DFT results

Q: What does r2SCAN+rVV10 give for Sr₃SnSe₄ (space group Pmm2)?
A: The elastic constant C44 is 16.6 GPa, the elastic constant C55 is 42.4 GPa and the elastic constant C66 is 17.9 GPa.

Task: estimate the DFT (r2SCAN) result for CePdH₄ (space group Cmcm).
Answer: net spin moment 0.00 Bohr magnetons per atom

Q: What does r2SCAN+rVV10 with HSE06 band edges give for the BaSiO₃(001)/InGaO₃(0001) heterojunction?
A: The valence band offset (BaSiO₃ relative to InGaO₃) is -0.00737 eV and the conduction band offset (BaSiO₃ relative to InGaO₃) is 3.16 eV.

Task: estimate the r2SCAN+rVV10 and r2SCAN result for Ca₃SnSe₄ (space group P4/mmm).
Answer: centre of the most intense infrared absorption band 37 cm^-1, integrated molar absorption coefficient of the strongest IR band 1389 km/mol, total infrared intensity 3526 km/mol and highest polar LO phonon frequency 252 cm^-1

Q: What does DFT (r2SCAN) give for wurtzite magnesium monoxide (space group P6₃mc)?
A: The high-frequency dielectric constant is 2.82, the frequency of the lowest-lying optic mode at the zone centre is 197 cm^-1 and the max. Gamma-point phonon frequency (incl. LO/TO splitting) is 732 cm^-1.
Measurements on MgO (phase not stated) find an electronic permittivity of 2.95 (optical frequencies).

Q: What does DFT (r2SCAN) give for Nb₅Ru₆Ga (space group C2/m)?
A: The absorptive part of the interband relative permittivity at 3 eV is 29 and the absorptive part of the interband relative permittivity at 5 eV is 14.

Q: What does a fit to the RPA's screening (on r2SCAN's bands) give for Ca₃PbS₄ (space group Pmmm)?
A: The screening wavenumber is 1.25 Å⁻¹.

Q: What does hybrid DFT (HSE06) give for Mg2ZnWO6 (space group R3)?
A: The net spin moment is 0.00 Bohr magnetons per atom.

Task: estimate the hybrid DFT (HSE06) result for Sc3InO (space group Pmmm).
Answer: near-Fermi-level density of states (DOS, window half-width ≈ 0.2 eV) 0.410 states/eV per atom

Task: estimate the r2SCAN+SOC result for electrons in SrY2S4 (space group Pnma).
Answer: 900 K Seebeck coefficient when doped to 1e+18 carriers per cubic centimeter -581 μV/K, 900 K Seebeck coefficient when doped to 1e+19 carriers per cubic centimeter -384 μV/K, 900 K Seebeck coefficient when doped to 1e+20 carriers per cubic centimeter -196 μV/K and 900 K Seebeck coefficient when doped to 1e+21 carriers per cubic centimeter -70 μV/K

Q: What does PBEsol+SOC give for ScHfB₄ (space group P6/mmm)?
A: The plasma energy ħω_p is 5.4 eV, the ⟨v_F²⟩^(1/2) is 0.70 ×10⁶ m/s, the logarithmic moment ωln of the Eliashberg function is 49 meV, the ħω̄_2 is 60 meV, the λ⟨ω²⟩ is 880 meV² and the λ-weighted median phonon energy is 62 meV.

Task: estimate the DFT (PBEsol) result for CsMg₃CdP₃ (space group Pmm2).
Answer: atomic volume 24.7 A^3/atom

Task: estimate the r2SCAN with HSE06 band edges result for Sc on Mg's site in Sr2MgH6 (space group P-3m1) (in equilibrium with the phases into which the crystal would decompose) (remark: further charges may be stable).
Answer: formation energy E_f of the defect with charge +1 for a Fermi level at the top of the valence band -1.74 eV and formation energy E_f of the defect with charge -1 for a Fermi level at the top of the valence band 5.07 eV

Task: estimate the DFT (r2SCAN) result for Ba3Ag2Al4 (space group C2/m).
Answer: B0 36 GPa

Task: estimate the DFT (r2SCAN) result for Ba₅HfN₄F₂ (space group Amm2).
Answer: largest linear electro-optic coefficient 12.9 pm/V, maximum electro-optic figure of merit n³r 166 pm/V and maximum electro-optic figure of merit n³r/ε (ε along the field) 10.4 pm/V

Task: estimate the hybrid DFT (HSE06) result for HfSi₅N₈ (space group C2/m).
Answer: net spin moment 0.00 Bohr magnetons per atom

Q: What does DFT (r2SCAN) give for YScNb₂Ge₂ (space group P4mm)?
A: The ε′(633 nm) is 7.2 and the imaginary part of the relative permittivity at 633 nm is 20.

Q: What does hybrid DFT (HSE06) give for Ti₃O₃N₂ (space group Cmcm)?
A: The computed bandgap energy is 2.73 eV.

Task: estimate the DFT (r2SCAN) result for orthorhombic platinum monosilicide.
Answer: near-Fermi-level density of states (DOS, window half-width ≈ 0.4 eV) 0.226 states/eV per atom

Task: estimate the DFT (r2SCAN) result for LiH₂AsO₄ (lithium dihydrogen arsenate) (space group Pna2₁) (remark: signs depend on the cell's orientation).
Answer: second-harmonic generation coefficient d33 0.98 pm/V, second-harmonic generation coefficient d31 -0.25 pm/V and second-harmonic generation coefficient d32 -0.01 pm/V

Q: What does DFT (r2SCAN) give for K₂SrGeO₄ (space group I4̄)?
A: The average Bader charge of K is 0.84 e, the average Bader charge of Sr is 1.59 e, the average Bader charge of Ge is 2.38 e and the average Bader charge of O is -1.41 e.

Q: What does r2SCAN+U give for the (111) surface of spinel nickel orthogermanate (top layer a half layer of Ni, then 4 O)?
A: The filled surface-state position with respect to the VB maximum is 0.30 eV, the depth of empty surface states below the conduction band minimum is 1.03 eV and the half the trace of the surface stress tensor (tensile positive) is -1.0 N/m.

Task: estimate the GW (G0W0@r2SCAN) result for AgBiCr₄O₁₄ (space group I4).
Answer: computed bandgap energy 3.36 eV

Task: estimate the hybrid DFT (HSE06) result for Fr₂NaTmCl₆ (space group Fm3̄m) (remark: 4f levels left out).
Answer: computed direct band gap 6.74 eV, computed SOC-corrected band gap 6.64 eV and computed direct band gap with SOC 6.64 eV